DFT results

Task: estimate the DFT (r2SCAN) result for Sr9La6Al6Re2Tc2O35 (C2/m).
Answer: shear modulus G 95 GPa and elastic modulus 240 GPa

Task: estimate the hybrid DFT (HSE06) result for O_F in triclinic Te₂O₃F₂ (P-1) (2i site at (0.18, 0.46, 0.71)).
Answer: transition level ε(-/+) measured from the VBM 1.51 eV and transition level ε(-/+) measured down from the CBM 3.15 eV

Task: estimate the DFT (r2SCAN) result for orthorhombic Pd₄MoNb (Pmmm).
Answer: ε_1 at 633 nm 2.3 and imaginary relative permittivity (2nk) at 633 nm 27

Task: estimate the PBE0 result for tetragonal HfPbLi₂F₈ (I-4).
Answer: computed E_gap 8.06 eV

Q: What does r2SCAN+rVV10 give for Dy4Sb3 (I-43d)?
A: The first-neighbor distance r(Dy–Sb) is 3.05 angstrom.

Q: What does DFT (r2SCAN) give for monoclinic AlIn₂Mg₄Ag₃S₁₀ (C2)?
A: The atomic volume is 23.1 Å³/atom.

Q: What does r2SCAN+U give for 9R-BaMnO3 (R-3m)?
A: The energy above the convex hull is 0.0 meV atom⁻¹ and the ρ_calc is 6.15 g/cm³.
Measurements on BaMnO3 (β, hexagonal, P63/mmc) find a density of 6.11 g/cm³ (X-ray density).

Q: What does optPBE-vdW give for trigonal Ga₂Mn₃VC₂ (P3m1)?
A: The average DOS within approximately ±0.2 eV of the Fermi level is 0.666 states/eV per atom, the spin polarization near the Fermi level is -5.91 % and the largest single-site spin moment (m_max) is 2.181 Bohr magnetons.

Task: estimate the DFT (r2SCAN) result for tetragonal Zn₅La₄Sr (P4/mmm).
Answer: (ρλ)_max (worst transport axis) 28.3 ×10⁻¹⁶ Ω m² and transport spin polarization P_t 0.0 %

Q: What does HSE06+BSE give for K3SeO4F (I4/mcm)?
A: The lowest direct exciton binding energy is 2.596 eV, the excitation energy of the lowest-lying bright excitonic state is 5.321 eV and the index of refraction n at a wavelength of 589 nm accounting for electron-hole attraction is 1.605.

Task: estimate the r2SCAN+U and HSE06 result for monoclinic Mn₂Ca₃Si₄O₁₄ (C2/c).
Answer: ω_LO,max 1089 cm⁻¹

Q: What does DFT (r2SCAN) give for a (010)-oriented surface of β-MoMgO₄ (top layer 2 O (out of 6 O), then Mg, a half-occupied layer of Mo, 4 O (out of 6 O) and Mg₂Mo₂O₄)?
A: The isotropic part of the surface stress tensor (positive for tension) is 0.6 N/m.

Q: What does r2SCAN + SOC give for tetragonal Pt₂CoCr (P4/mmm)?
A: The spin contribution to the magnetization is 0.24 T.

Q: What does r2SCAN + SOC give for orthorhombic MnNb₂B₂ (Immm)?
A: The magnetic anisotropy constant K is 0.33 MJ/m³ and the magnetic anisotropy ΔE is 0.12 meV per magnetic atom.

Q: What does DFT (r2SCAN) give for HfNi4As2 (P42/mnm)?
A: The g(E_F) is 0.84 per eV per atom.

Task: estimate the MACE-MPA-0 (machine-learned potential) result for cubic Rh₂₁B₆Sn₂ (Fm-3m).
Answer: compression modulus 247 GPa